FeNi5 (C2/m) was studied in DFT (r2SCAN), where its volume of the unit cell (12 atoms) equals 128.8 Å³ and its volume per atom equals 10.73 Å³.

Within DFT (r2SCAN), In$_{2}$GaPAs$_{2}$ (P3m1) is found to have a volume of the unit cell (Z = 1) of 154.0 Å³.

Within PET-OMat-S (machine-learned potential), TaAgAl2 (P4/mmm) is found to have a volume of the unit cell of 67.09 Å³ and a number of atoms in the cell of 4.

Within DFT (r2SCAN), PdCuSi$_{2}$ (P4/mmm) is found to have a volume of the unit cell of 53.43 Å³, a number of atoms in the cell of 4 and a volume per atom of 13.36 Å³.